Crystal; Symmetry; Method; Result
SrMgZn4; P6/mmm; r2SCAN+SOC; unit cell volume (Z = 1) 123.2 Å³
NbPd2; Immm; r²SCAN; unit cell volume (6 atoms) 93.65 Å³
L12 TiPt3; Pm-3m; MACE-MPA-0 (machine-learned potential); unit cell volume (4 atoms) 61.31 Å³
MnCoPdNi; Pmmm; PBE; "unit-cell volume 50.80 Å³; number of formula units Z 1"
C9H7BrCuN3O2; P-1; r2SCAN+rVV10; "conventional cell volume 467.4 Å³; number of formula units Z 2; volume per atom 10.16 Å³"
CO2; P3121; PBEsol; cell volume (Z = 3) 64.24 Å³
La3MnSe6; Cmc21; r2SCAN+rVV10; "volume of the conventional unit cell 1165 Å³; number of formula units Z 4"
Ag8SbAs3; Amm2; PBE; cell volume (24 atoms) 474.7 Å³
TiIr7; Fm-3m; r²SCAN; cell volume V (Z = 4) 455.7 Å³
SnI3Br; Pmn21; rev-vdW-DF2; "conventional cell volume 435.4 Å³; number of atoms in the cell 10"
HfSc3Ni2; Fmm2; HSEsol; "volume of the unit cell (Z = 4) 439.7 Å³; volume per atom 18.32 Å³"
Nb5Si3; I4/mcm; r2SCANh; "cell volume V (Z = 4) 512.0 Å³; volume per atom 16.00 Å³"
InBiO4; Cmmm; PBEsol; "volume of the conventional unit cell 161.1 Å³; number of formula units Z 2"
Li3Mn5Tl4O12; C2/m; PBE+U; unit cell volume (48 atoms) 591.8 Å³
TiSiN2O; Cc; PBEsol; unit cell volume (Z = 4) 282.3 Å³
AlBNP; P3m1; PBEsol; cell volume V (Z = 1) 45.73 Å³